Simulation summary

tetragonal Ga3Zn4Y (#123) by DFT-r2SCAN -> worst-axis resistivity scaling figure of merit ρ0 × λ 24.1 ×10⁻¹⁶ Ω m²
Zr3S5Te (P3m1), at 3 GPa by HSE06+D3(BJ) -> D(E) averaged from about 0.2 eV below to about 0.2 eV above EF 0.165 states/eV per atom
AlB2-type UB2, (20-21) facet by DFT-r2SCAN -> E_vac − EF 3.30 eV [measured: UB2 (P6/mmm): work function 3.3 eV (extrapolated to 0 K from linear high-temperature dependence)]
delta′-NbN (P63/mmc) by mBEEF -> D(E) averaged from about 0.2 eV below to about 0.2 eV above EF 0.191 states/eV per atom, average vF 4.574 10⁵ m/s
Li7CuHf4O12 (P2), (10-1) surface by DFT-r2SCAN -> surface energy per unit area 1.01 J/m2
rhombohedral SnCr3S8 (#166) by DFT-r2SCAN -> average Bader volume of Cr 9.2 Å^3, average Bader volume of Sn 14.8 Å^3, average Bader volume of S 24.6 Å^3
film of cubic AlAs(111)A on cubic GaP(111)B, lattice match 3 by r2SCAN+rVV10 with HSE06 band edges (remark: not checked against measurements) -> valence band step from GaP to AlAs 0.07 eV, conduction band step from GaP to AlAs -0.17 eV
PbAs2O6 (P-31m), Mo on As's site by r2SCAN with HSE06 band edges -> (0/+1) thermodynamic transition level above the valence band edge 1.66 eV, (0/+1) thermodynamic transition level below the conduction band edge 2.20 eV
Rh3V2O10 (P21/c) by PBEsol+DMFT at 600 K -> magnetic-ion share of the DMFT DOS at the gap edge where that share is smaller (0 if gapless or if a wide band sets the gap) 0.00 %, DMFT quasiparticle weight Z 0.84
rhombohedral Nb7TaLi8O24 (#146) by DFT-r2SCAN -> a-axis CTE at room temperature 16.0 10⁻⁶/K, coefficient of linear thermal expansion (CLTE) parallel to b at room temperature 16.0 10⁻⁶/K, c-axis CTE at room temperature 3.8 10⁻⁶/K
cubic Be13Lu (#226) by DFT-r2SCAN -> bare plasma frequency ωpl 4.29 eV, Fermi velocity vF (rms) 6.14 ×10⁵ m/s, ρ0λ product 17.4 ×10⁻¹⁶ Ω m²
trigonal IrGaCaO6 (#163) by DFT-r2SCAN -> rms atomic displacement of calcium per Cartesian direction at 0 K 0.050 Å, rms atomic displacement of gallium per Cartesian direction at 0 K 0.042 Å, rms atomic displacement of iridium per Cartesian direction at 0 K 0.029 Å, rms atomic displacement of oxygen per Cartesian direction at 0 K 0.058 Å
trigonal ZnS (#156), N(S), 1b site (1/3, 2/3, 0.84), under the growth conditions most favorable for the defect by r2SCAN with HSE06 band edges (remark: further charges may be stable) -> formation energy ΔEf with the Fermi level at the center of the bandgap 1.48 eV
monoclinic Bi2CaO4 (#12), 600 K by r2SCAN+rVV10 -> κph ∥ a 1.5 W m⁻¹ K⁻¹, κph ∥ b 3.2 W m⁻¹ K⁻¹, c-axis phonon thermal conductivity kph 1.8 W m⁻¹ K⁻¹
orthorhombic CoSbTe (#31) by DFT-r2SCAN -> ε2 at 3 eV excluding the intraband (Drude) term 24, ε2 at 5 eV excluding the intraband (Drude) term 8.4
Cu2NiInS4 (I-42m) by DFT-r2SCAN -> number of electrons in occupied 3d states per Cu atom 9.6, barycentre of the filled part of the Cu 3d band referenced to the Fermi energy -2.25 eV, number of electrons in occupied 3d states per Ni atom 8.5, barycentre of the filled part of the Ni 3d band referenced to the Fermi energy -2.72 eV, number of electrons in occupied 5s states per In atom 1.0, barycentre of the filled part of the In 5s band referenced to the Fermi energy -6.89 eV